Calculated properties

1. Li4CdN2 (C2/m), -1.2% biaxial strain in the (0001) plane: HSE06 hybrid DFT calculated direct gap E_g,dir 2.363 eV, reciprocal of the direction-averaged inverse hole effective mass 1.099 m₀, optical transition energy (median) 4.820 eV
2. Th2Au3Zn (Imm2): r2SCAN meta-GGA L* 84, CIELAB a* -6, CIE b* 14, C* 16
3. FeRhSn4 (I422): r2SCAN meta-GGA density of states at the Fermi level with spin-orbit coupling 0.53 per eV per atom
4. GaAl3P2Sb2 (P-4m2): DFT (PBEsol) (remark: doubtful) average electronic part of the relative permittivity 11.39, directionally averaged long-wavelength refractive index 3.376
5. MoSeS (molybdenum sulfide selenide) (P-3m1): r2SCAN + SOC (remark: The undoped crystal's own electrons and holes change the coefficient by 10 μV/K or more up to 10¹⁹ per cm³ at 900 K, and the second set's often at heavier doping and lower temperature too. Those values hang on the gap, and on giving electrons and holes the same relaxation time. r2SCAN usually makes a gap too narrow. HSE06 gives these bands a gap of 1.26 eV) intrinsic S_aa(600 K) -76 μV/K, intrinsic S_aa(900 K) -43 μV/K, undoped c-axis Seebeck coefficient at 600 K -713 μV/K, undoped c-axis Seebeck coefficient at 900 K -567 μV/K
6. Li4Ca(BO3)2 (Pnnm), F_O defect, on the 4g position, fractional coordinates 0.25, 0.86, 0: HSE06 hybrid DFT ε(-/+) − E_v 4.90 eV, E_c − ε(-/+) 1.79 eV
7. Ti2W2Mn (I4/mmm): r2SCAN meta-GGA Curie temperature (Tc) 736 K, mean-field critical temperature 1010 K, Curie–Weiss temperature 1010 K, width of the magnon spectrum 431 meV
8. CsKI2 (R-3m): r2SCAN+rVV10 calculated bandgap energy 4.43 eV